Computed values

SevenNet-0 (machine-learned potential) gives monoclinic Ta₂CuPdAl₂ (C2/m) a V/N of 15.4 Å³ per atom.